First-principles data

According to r²SCAN, Zn₃Se₂S (Cc, #9) has a magnetic moment of 0.0 μB/atom.